DFT results

[r²SCAN] CaSnTeO6 (P312): formation enthalpy = -1.9 eV atom⁻¹